DFT results

Ti2Co3Ni (space group R-3m) / DFT (r2SCAN) / electrons per atom (filled shells, Ti 3d): 2.9 / band centre from the Fermi level (filled shells, Ti 3d): -2.18 eV / electrons per atom (filled shells, Co 3d): 7.8 / band centre from the Fermi level (filled shells, Co 3d): -2.90 eV / electrons per atom (filled shells, Ni 3d): 8.8 / band centre from the Fermi level (filled shells, Ni 3d): -2.41 eV
rhombohedral Ta4PbO11 (space group R32, rhombohedral), T = 300 K / DFT (r2SCAN) / lattice thermal conductivity within one 100 nm grain (a): 1.4 W/(m K) / lattice thermal conductivity within one 100 nm grain (b): 1.4 W/(m K) / lattice thermal conductivity within one 100 nm grain (c): 2.1 W/(m K)
Rb3TbEr2S6 (space group C2/m) / r2SCAN+rVV10 / mean Bader charge (Rb): 0.80 e / mean Bader charge (Tb): 1.96 e / mean Bader charge (Er): 1.98 e / mean Bader charge (S): -1.39 e
PbScO2F (space group P4mm) / DFT (r2SCAN) / distance to the next valence band: 0.85 eV
orthorhombic Sb2S3 / BLYP (remark: it relaxed far from the starting structure) / highest phonon at Γ with LO-TO splitting: 329 cm⁻¹
orthorhombic Pt2Ta(210) slab (space group Pnma, orthorhombic) / DFT (r2SCAN) / surface energy: 1.92 J/m2
tetragonal GaZnBa2 (space group P4/mmm, tetragonal) / hybrid DFT (HSE06) / volume: 34.7 Å³/atom
tetragonal Ag3PdLa4 (space group P4/mmm, tetragonal) / hybrid DFT (HSE06) / calculated band gap: 0.00 eV
tetragonal PuLuO4 (space group P4/mmm, tetragonal) / r2SCAN+U / quadrupole coupling size (O): 1.99 MHz / highest NQR line (O): 0.533 MHz
tetragonal GaInN2 (space group I-42d, tetragonal), magnesium on the indium site, equilibrated with the crystal's decomposition phases / r2SCAN with HSE06 band edges / formation energy with Fermi level at valence band top (charge 0): 1.78 eV / formation energy with Fermi level at valence band top (charge -1): 1.83 eV
SrRh6GeSb3 (space group P-6m2) / DFT (r2SCAN) / shear modulus: 67.8 GPa / Young's modulus: 178 GPa / Poisson ratio: 0.31 / density: 9.76 g/cm³ / hydrostatic bulk modulus: 160 GPa / universal anisotropy index: 0.08
Pt6ZnGa8 (space group R-3) / DFT (r2SCAN) / unscreened plasma energy of free electrons: 5.42 eV / least unscreened plasma energy over polarisations: 4.45 eV / lowest plasmon: 14.51 eV / sunlight absorbed by an opaque piece: 43 % / daylight through a 10 nm film: 25 % / width of hyperbolic range: 0.00 eV
monoclinic RuBiTe (space group P21/c, monoclinic) / AMSET without the carriers' screening of phonons (r2SCAN's bands fitted to HSE06's, with spin-orbit coupling) / share of polar phonons in the pure crystal's scattering of electrons at 600 K: 93 % / ratio of the best axis's peak power factor with electrons at 600 K by AMSET to the worst axis's at that doping: 1.9 / peak power factor with electrons at 600 K by AMSET along the best axis: 60.7 μW/(cm K²) / conductivity with 10¹⁹ electrons per cm³ at 600 K by AMSET: 75 S/cm / mobility with 10¹⁹ electrons per cm³ at 600 K by AMSET: 47 cm²/(V s)
NbVB (space group I4/mmm), (100) surface, 8.2 Å film / DFT (PBEsol) / work function: 4.04 eV
rocksalt InN (space group Fm-3m, cubic) / DFT (r2SCAN) / net moment: 0.00 μB/atom
monoclinic SrSeO4 (space group P21/c, monoclinic) / DFT (r2SCAN) / static permittivity: 8.2
orthorhombic AuRbS2 (space group Pmmm, orthorhombic) / DFT (r2SCAN) / lowest optical phonon at the zone centre (negative if imaginary): 65.82 cm⁻¹ / mean lattice thermal conductivity at 300 K: 2.949 W/(m K) / mean lattice thermal conductivity at 300 K with a single isotope of each element: 2.983 W/(m K)
trigonal Mg2KCs3Cl8 (space group P-3m1, trigonal) / r2SCAN+rVV10 shifted to the HSE06 gap / refractive index at long wavelengths: 1.58 / electronic permittivity: 2.49 / refractive index at 589 nm: 1.60 / birefringence at long wavelengths: 0.021 / birefringence at 589 nm: 0.023 / Abbe number: 50
hexagonal WNa6N4 (space group P63mc, hexagonal) / r2SCAN shifted to the HSE06 gap / refractive index at 589 nm (across c): 2.15 / refractive index at 589 nm (along c): 2.10
monoclinic Ti2Bi2O7 (space group C2/m, monoclinic), niobium on the titanium site / r2SCAN with HSE06 band edges / unpaired electrons (charge +1): 0.00 / unpaired electrons (charge 0): 1 / unpaired electrons (charge -1): 0.00 / unpaired electrons (charge -2): 1 / unpaired electrons (charge -3): 0.00
Sr2HfSnO6 (space group P21/c) / DFT (r2SCAN) / quadrupole coupling size (Hf): 159 MHz / highest NQR line (Hf): 33.0 MHz / field gradient Vzz (Sn): 0.73 ×10²¹ V/m² / field gradient's asymmetry (Sn): 0.37
Ba2Rh2Sb (space group C2/c) / r2SCAN+rVV10 / mean Bader charge (Ba): 1.13 e / mean Bader charge (Rh): -0.94 e / mean Bader charge (Sb): -0.39 e
Heusler AlNi2Sc(100) slab, terminated by a half layer of Ni, with ScAl beneath / DFT (r2SCAN) / tensile surface stress averaged over directions: 1.4 N/m
monoclinic TiPaMnO6 (space group C2/c, monoclinic) / hybrid DFT (HSE06) / calculated least direct gap: 2.57 eV / calculated band gap with spin-orbit coupling: 2.47 eV
SrAuAs2 (space group Cmcm) / DFT (r2SCAN) / energy of formation: -0.68 eV/atom
h-BN (space group P63/mmc), C on N's site / r2SCAN+rVV10 with HSE06 band edges (remark: further charges may be stable) / emission width at 300 K (electron capture at charge 0): 0.56 eV
tetragonal Zn3Ni12Mn (space group P4/mmm, tetragonal) / DFT (r2SCAN) / shear modulus: 80.9 GPa / Young's modulus: 212 GPa / Poisson ratio: 0.31 / density: 8.98 g/cm³ / hydrostatic bulk modulus: 189 GPa / universal anisotropy index: 1.6
Mg3Ti3In2 (space group Amm2) / PET-OMat-S (machine-learned potential) (remark: without LO-TO splitting) / top optical phonon: 282 cm-1
cubic InNb4Te4Se4 (space group F-43m, cubic) / DFT (PBEsol) / lowest optical phonon at the zone centre (negative if imaginary): -99.48 cm⁻¹
eldfellite-type NaVS2O8 / r2SCAN+U / bulk modulus: 44 GPa
CaBi6O4(PO4)4 (space group P-1), at 300 K / DFT (r2SCAN) / cubic forces at classical thermal displacements percent of harmonic: 13 / four phonon percent of heat carrying phonons scattering: 16 / tunnelling percent of conductivity: 36
orthorhombic SnNiSc (space group Pnma, orthorhombic) / DFT (r2SCAN) / elastic constant (C44): 40.0 GPa / elastic constant (C55): 51.4 GPa / elastic constant (C66): 45.6 GPa